Simulation summary

HSE06+D3(BJ) run on C2F6Te (P21/m) finished: calculated electronic band gap = 3.41 eV